First-principles data

Task: estimate the HSE result for Nb₂S₅ (Fdd2).
Answer: theoretical smallest direct gap 1.445 eV